DFT results

We ran LDA on niobium telluride (Nb₃Te₄) in P6₃/m and found that its volume of the conventional unit cell is 346.5 Å³, its number of atoms in the cell is 14 and its volume per atom is 24.75 Å³.
When lanthanum nickel nitride (La₃Ni₂N₆) in I4/mmm is calculated with PET-MAD-S 1.6 (machine-learned potential) (remark: not the ground state), the unit cell volume (22 atoms) is 305.2 Å³ and the volume per atom is 13.87 Å³.
When copper manganese selenide (Cu₃Mn₃Se₈) in R-3m is calculated with r²SCAN, the volume of the conventional unit cell (hexagonal axes) is 839.6 Å³ and the number of atoms in the cell is 42.
We ran r2SCAN+U on MgFe5V6O24 in P1 and found that its unit cell volume is 469.4 Å³ and its number of formula units Z is 1.
We ran HSE on intermetallic TaIr₃ in I4/mmm and found that its cell volume V is 235.3 Å³ and its number of formula units Z is 4.
When intermetallic La₂MnIr₂ in C2/m is calculated with GGA-PBEsol, the cell volume V (Z = 2) is 211.1 Å³.
When potassium rubidium fluoride (KRb₃F₈) in Immm is calculated with r²SCAN, the cell volume (24 atoms) is 435.2 Å³.
We ran GGA-PBE on intermetallic HfMn₂Ru₉ in R3m and found that its cell volume (hexagonal axes, 36 atoms) is 505.1 Å³.
We ran r2SCAN+rVV10 on YPO2S in P3m1 and found that its cell volume V is 78.58 Å³ and its number of atoms in the cell is 5.
When CsCl-type CuY is calculated with LAK, the volume of the unit cell is 43.94 Å³ and the number of formula units Z is 1.
When SrSbO₂Cl in P2₁/m is calculated with HSE, the volume of the unit cell (Z = 2) is 215.8 Å³.
We ran GGA-PBE on GeSi5N8 in Pm and found that its volume of the conventional unit cell is 153.3 Å³ and its number of formula units Z is 1.
When potassium indium hafnium selenide (KInHf₂Se₆) in Amm2 is calculated with GGA-PBE, the conventional cell volume is 583.7 Å³ and the number of formula units Z is 2.
When V2H in P4/nmm is calculated with GGA-PBE, the unit cell volume (6 atoms) is 58.68 Å³.
When barium platinum tin arsenide (BaPtSn₂As) in I4mm is calculated with GGA-PBE, the conventional cell volume is 259.8 Å³ and the number of atoms in the cell is 10.
We ran PET-OMAD-S (machine-learned potential) on Cs3Ag3Sb2 in R-3m and found that its cell volume V (hexagonal axes) is 853.6 Å³ and its number of atoms in the cell is 24.